Task: estimate the r²SCAN result for K4UO2(PO4)2 in P42/nmc.
Answer: average Bader volume of K 20.2 Å^3, average Bader volume of U 14.7 Å^3, average Bader volume of P 2.9 Å^3 and average Bader volume of O 17.6 Å^3

Task: estimate the r²SCAN result for Co<sub>2</sub>H<sub>6</sub>HfZr in Amm2.
Answer: average Bader volume of Hf 12.2 Å^3, average Bader volume of Zr 12.3 Å^3, average Bader volume of Co 12.3 Å^3 and average Bader volume of H 4.9 Å^3

Q: What does r²SCAN give for S<sub>3</sub>Zr<sub>2</sub> in R-3?
A: The average Bader volume of Zr is 13.3 Å^3 and the average Bader volume of S is 26.3 Å^3.

Task: estimate the r2SCAN+rVV10 result for C<sub>11</sub>H<sub>8</sub>BrHgI<sub>2</sub>N<sub>3</sub>O in C2/m.
Answer: average Bader volume of Hg 25.2 Å^3, average Bader volume of C 9.6 Å^3, average Bader volume of O 18.5 Å^3, average Bader volume of N 14.2 Å^3, average Bader volume of H 6.4 Å^3 and average Bader volume of I 48.1 Å^3

Q: What does r²SCAN give for BrO<sub>4</sub>Yb<sub>3</sub> in Cmcm?
A: The average Bader volume of Yb is 13.1 Å^3, the average Bader volume of O is 14.7 Å^3 and the average Bader volume of Br is 32.8 Å^3.

Task: estimate the r²SCAN result for BaSn4 in I4/mmm.
Answer: average Bader volume of Ba 30.6 Å^3 and average Bader volume of Sn 33.1 Å^3

Q: What does r²SCAN give for Nb2CrRh in P4/mmm?
A: The average Bader volume of Nb is 14.6 Å^3, the average Bader volume of Cr is 13.1 Å^3 and the average Bader volume of Rh is 18.8 Å^3.

Q: What does r2SCAN+rVV10 give for C<sub>16</sub>H<sub>11</sub>N<sub>3</sub> in P-1?
A: The average Bader volume of C is 10.3 Å^3, the average Bader volume of H is 6.6 Å^3 and the average Bader volume of N is 14.3 Å^3.

Q: What does r²SCAN give for Au<sub>2</sub>BaMgSn in I-4m2?
A: The average Bader volume of Ba is 27.2 Å^3, the average Bader volume of Mg is 7.7 Å^3, the average Bader volume of Au is 33.1 Å^3 and the average Bader volume of Sn is 26.8 Å^3.

Task: estimate the r²SCAN result for Co<sub>3</sub>Hf<sub>2</sub>Sc<sub>2</sub> in R-3m.
Answer: average Bader volume of Sc 10.9 Å^3, average Bader volume of Hf 17.0 Å^3 and average Bader volume of Co 21.4 Å^3

Task: estimate the r2SCAN+U result for LiNiO<sub>4</sub>Pd in Imma.
Answer: average Bader volume of Li 3.2 Å^3, average Bader volume of Ni 7.6 Å^3, average Bader volume of Pd 10.8 Å^3 and average Bader volume of O 12.5 Å^3

Q: What does r²SCAN give for AlPd<sub>2</sub>Pt<sub>8</sub> in Immm?
A: The average Bader volume of Pd is 15.4 Å^3, the average Bader volume of Pt is 17.3 Å^3 and the average Bader volume of Al is 4.6 Å^3.

Task: estimate the r²SCAN result for CoHfSi in P4/nmm.
Answer: average Bader volume of Hf 14.4 Å^3, average Bader volume of Co 12.1 Å^3 and average Bader volume of Si 16.9 Å^3

Q: What does r²SCAN give for LaNi<sub>2</sub>Sn<sub>4</sub>Sr in Amm2?
A: The average Bader volume of Sr is 19.5 Å^3, the average Bader volume of La is 24.1 Å^3, the average Bader volume of Ni is 17.4 Å^3 and the average Bader volume of Sn is 28.3 Å^3.

Q: What does r2SCAN+rVV10 give for Ca(NH3)2(BH4)2 in Pbcn?
A: The average Bader volume of Ca is 12.7 Å^3, the average Bader volume of B is 3.6 Å^3, the average Bader volume of N is 16.8 Å^3 and the average Bader volume of H is 7.2 Å^3.

Task: estimate the r²SCAN result for BaCaAu₂In₂ in P-3m1, trigonal.
Answer: average Bader volume of Ba 30.1 Å^3, average Bader volume of Ca 13.6 Å^3, average Bader volume of Au 33.4 Å^3 and average Bader volume of In 27.4 Å^3

Q: What does r2SCAN+U give for EuGe<sub>2</sub>O<sub>7</sub>V in C2?
A: The average Bader volume of Eu is 16.0 Å^3, the average Bader volume of Ge is 7.7 Å^3, the average Bader volume of V is 7.9 Å^3 and the average Bader volume of O is 14.2 Å^3.

Task: estimate the r²SCAN result for Ca<sub>3</sub>GaZn<sub>3</sub> in C2/m.
Answer: average Bader volume of Ca 16.1 Å^3, average Bader volume of Zn 30.7 Å^3 and average Bader volume of Ga 26.5 Å^3

Task: estimate the r²SCAN result for In<sub>5</sub>Mg<sub>4</sub>Zn in P4/mmm.
Answer: average Bader volume of Mg 8.3 Å^3, average Bader volume of Zn 18.3 Å^3 and average Bader volume of In 34.1 Å^3

Q: What does r2SCAN+U give for O<sub>8</sub>P<sub>2</sub>SbV in P2<sub>1</sub>/m?
A: The average Bader volume of V is 8.4 Å^3, the average Bader volume of Sb is 18.0 Å^3, the average Bader volume of P is 2.8 Å^3 and the average Bader volume of O is 14.9 Å^3.

Q: What does r2SCAN+rVV10 give for KScSn2Br8 in P2/m?
A: The average Bader volume of K is 20.7 Å^3, the average Bader volume of Sc is 10.5 Å^3, the average Bader volume of Sn is 24.2 Å^3 and the average Bader volume of Br is 39.5 Å^3.

Q: What does r²SCAN give for Pd<sub>8</sub>Sb in I4/mmm?
A: The average Bader volume of Pd is 15.3 Å^3 and the average Bader volume of Sb is 16.3 Å^3.

Task: estimate the r²SCAN result for LaMgTl in P-62m.
Answer: average Bader volume of La 26.5 Å^3, average Bader volume of Mg 10.9 Å^3 and average Bader volume of Tl 48.5 Å^3

Task: estimate the r²SCAN result for AlMg<sub>2</sub>Rh<sub>2</sub> in P4/mbm.
Answer: average Bader volume of Mg 6.1 Å^3, average Bader volume of Rh 30.4 Å^3 and average Bader volume of Al 9.0 Å^3

Task: estimate the r²SCAN result for Au<sub>3</sub>Ca<sub>2</sub>Ga in Pmm2.
Answer: average Bader volume of Ca 13.7 Å^3, average Bader volume of Au 28.4 Å^3 and average Bader volume of Ga 20.9 Å^3

Task: estimate the r²SCAN result for rhombohedral Co<sub>7</sub>Th<sub>2</sub>.
Answer: average Bader volume of Th 20.5 Å^3 and average Bader volume of Co 13.3 Å^3

Task: estimate the r²SCAN result for Ga<sub>5</sub>HfNi<sub>2</sub> in I4/mmm.
Answer: average Bader volume of Hf 14.7 Å^3, average Bader volume of Ni 12.3 Å^3 and average Bader volume of Ga 15.0 Å^3

Task: estimate the r2SCAN+rVV10 result for CsGdMgSe<sub>3</sub> in Cmcm.
Answer: average Bader volume of Cs 38.8 Å^3, average Bader volume of Gd 17.6 Å^3, average Bader volume of Mg 6.4 Å^3 and average Bader volume of Se 41.8 Å^3

Q: What does r²SCAN give for La2MoO6 in P21/c?
A: The average Bader volume of La is 18.5 Å^3, the average Bader volume of Mo is 8.2 Å^3 and the average Bader volume of O is 14.9 Å^3.

Task: estimate the r²SCAN result for Y2Al3 in Fdd2.
Answer: average Bader volume of Y 17.8 Å^3 and average Bader volume of Al 25.7 Å^3

Q: What does r²SCAN give for ScCd2Sn in P4/mmm?
A: The average Bader volume of Sc is 12.8 Å^3, the average Bader volume of Cd is 22.7 Å^3 and the average Bader volume of Sn is 28.6 Å^3.

Task: estimate the r²SCAN result for O<sub>6</sub>V<sub>2</sub>Zn in P-31m.
Answer: average Bader volume of Zn 8.7 Å^3, average Bader volume of V 6.1 Å^3 and average Bader volume of O 11.5 Å^3